1. In$_3$Pd (space group #63): r2SCAN energy above hull 47 meV/atom, cohesive energy 3.16 eV/atom, states at Fermi level 0.29 per eV per atom, unenhanced Sommerfeld coefficient 2.76 mJ/(mol K²), density 8.63 g/cm³
2. SnZr$_4$MgC$_2$ (space group #187): r2SCAN energy above hull 45 meV/atom, cohesive energy 6.08 eV/atom, states at Fermi level 0.44 per eV per atom, unenhanced Sommerfeld coefficient 8.32 mJ/(mol K²), density 5.92 g/cm³, formation energy with spin-orbit coupling -0.711 eV/atom
3. ZrGaSb (space group Fdd2): r2SCAN energy above hull 90 meV/atom, cohesive energy 4.26 eV/atom, states at Fermi level 0.31 per eV per atom, unenhanced Sommerfeld coefficient 2.19 mJ/(mol K²), density 7.62 g/cm³, formation energy with spin-orbit coupling -0.565 eV/atom
4. rocksalt thulium monosulphide (TmS): r2SCAN energy above hull 0.0 meV/atom, states at Fermi level 0.41 per eV per atom, unenhanced Sommerfeld coefficient 1.94 mJ/(mol K²), density 8.44 g/cm³
5. Co$_6$TiSi$_6$ (space group #191): r2SCAN energy above hull 102 meV/atom, cohesive energy 5.14 eV/atom, states at Fermi level 0.31 per eV per atom, unenhanced Sommerfeld coefficient 9.6 mJ/(mol K²), density 6.36 g/cm³
6. Tl2U3OsO12 (space group Cm): r2SCAN energy above hull 52 meV/atom, cohesive energy 5.97 eV/atom, states at Fermi level 0.52 per eV per atom, unenhanced Sommerfeld coefficient 22.1 mJ/(mol K²), density 7.59 g/cm³, formation energy with spin-orbit coupling -2.505 eV/atom
7. Ni$_2$CoV$_3$ (space group #123): r2SCAN energy above hull 59 meV/atom, cohesive energy 4.81 eV/atom, states at Fermi level 0.95 per eV per atom, unenhanced Sommerfeld coefficient 13.38 mJ/(mol K²), density 7.85 g/cm³
8. YbCaPBr (space group #160): r2SCAN+rVV10 energy above hull 16 meV/atom, cohesive energy 4.16 eV/atom, states at Fermi level 0.44 per eV per atom, unenhanced Sommerfeld coefficient 4.16 mJ/(mol K²), density 5.26 g/cm³, formation energy with spin-orbit coupling -1.777 eV/atom
9. Ni$_2$PaAcSi$_2$ (space group #164): r2SCAN energy above hull 8 meV/atom, cohesive energy 5.46 eV/atom, states at Fermi level 0.31 per eV per atom, unenhanced Sommerfeld coefficient 4.38 mJ/(mol K²), density 8.83 g/cm³, formation energy with spin-orbit coupling -0.724 eV/atom
10. Sr2InSn2 (space group C2/m): r2SCAN energy above hull 43 meV/atom, cohesive energy 3.16 eV/atom, states at Fermi level 0.27 per eV per atom, unenhanced Sommerfeld coefficient 3.15 mJ/(mol K²), density 5.41 g/cm³, formation energy with spin-orbit coupling -0.658 eV/atom
11. ZnCu$_7$Ni$_4$ (space group #2): r2SCAN energy above hull 45 meV/atom, cohesive energy 3.94 eV/atom, states at Fermi level 0.59 per eV per atom, unenhanced Sommerfeld coefficient 16.6 mJ/(mol K²), density 9.24 g/cm³
12. AgCu$_3$Pd$_4$ (space group #123): r2SCAN energy above hull 41 meV/atom, cohesive energy 3.94 eV/atom, states at Fermi level 0.38 per eV per atom, unenhanced Sommerfeld coefficient 7.28 mJ/(mol K²), density 10.73 g/cm³
13. Au$_4$Pt$_2$Sr (space group #139): r2SCAN energy above hull 57 meV/atom, cohesive energy 4.24 eV/atom, states at Fermi level 0.39 per eV per atom, unenhanced Sommerfeld coefficient 6.44 mJ/(mol K²), density 15.72 g/cm³, formation energy with spin-orbit coupling -0.402 eV/atom
14. CeEuN2 (space group R-3m): r2SCAN energy above hull 0.0 meV/atom, cohesive energy 5.45 eV/atom, states at Fermi level 0.76 per eV per atom, unenhanced Sommerfeld coefficient 7.20 mJ/(mol K²), density 8.12 g/cm³
15. IrCr$_2$ (space group #227): r2SCAN energy above hull 212 meV/atom, cohesive energy 4.65 eV/atom, states at Fermi level 0.63 per eV per atom, unenhanced Sommerfeld coefficient 4.44 mJ/(mol K²), density 13.5 g/cm³, formation energy with spin-orbit coupling 0.049 eV/atom
16. Pt$_4$Nb$_9$Ge (space group #140): r2SCAN energy above hull 18 meV/atom, cohesive energy 6.58 eV/atom, states at Fermi level 0.79 per eV per atom, unenhanced Sommerfeld coefficient 26.0 mJ/(mol K²), density 11.82 g/cm³, formation energy with spin-orbit coupling -0.546 eV/atom
17. TiAg$_2$RbCl$_8$ (space group #2): r2SCAN+rVV10 energy above hull 62 meV/atom, cohesive energy 3.30 eV/atom, states at Fermi level 0.20 per eV per atom, unenhanced Sommerfeld coefficient 5.6 mJ/(mol K²), density 3.47 g/cm³
18. Pd$_4$Hf$_3$As$_4$ (space group #6): r2SCAN energy above hull 0.0 meV/atom, cohesive energy 5.12 eV/atom, states at Fermi level 0.08 per eV per atom, unenhanced Sommerfeld coefficient 2.1 mJ/(mol K²), density 10.61 g/cm³, formation energy with spin-orbit coupling -0.842 eV/atom
19. Ag$_3$CuSr$_4$ (space group #25): r2SCAN energy above hull 20 meV/atom, cohesive energy 2.68 eV/atom, states at Fermi level 0.59 per eV per atom, unenhanced Sommerfeld coefficient 11.20 mJ/(mol K²), density 4.97 g/cm³
20. Ni2PdPt (space group Pmmm): r2SCAN energy above hull 27 meV/atom, cohesive energy 4.83 eV/atom, states at Fermi level 1.20 per eV per atom, unenhanced Sommerfeld coefficient 11.36 mJ/(mol K²), density 13.36 g/cm³, formation energy with spin-orbit coupling -0.051 eV/atom
21. In$_5$PdCa (space group #123): r2SCAN energy above hull 13 meV/atom, cohesive energy 3.06 eV/atom, states at Fermi level 0.35 per eV per atom, unenhanced Sommerfeld coefficient 5.74 mJ/(mol K²), density 7.19 g/cm³
22. Cu$_3$Pt$_3$Ni$_2$ (space group #71): r2SCAN energy above hull 42 meV/atom, cohesive energy 4.86 eV/atom, states at Fermi level 0.71 per eV per atom, unenhanced Sommerfeld coefficient 13.44 mJ/(mol K²), density 14.47 g/cm³, formation energy with spin-orbit coupling -0.098 eV/atom
23. indium(I) fluoride (InF) (space group #62): r2SCAN+rVV10 energy above hull 69 meV/atom, cohesive energy 3.59 eV/atom, states at Fermi level 0.07 per eV per atom, unenhanced Sommerfeld coefficient 0.34 mJ/(mol K²), density 5.88 g/cm³
24. La2AuZn4Si3 (space group P-4m2): r2SCAN energy above hull 49 meV/atom, cohesive energy 3.65 eV/atom, states at Fermi level 0.22 per eV per atom, unenhanced Sommerfeld coefficient 5.3 mJ/(mol K²), density 7.18 g/cm³, formation energy with spin-orbit coupling -0.536 eV/atom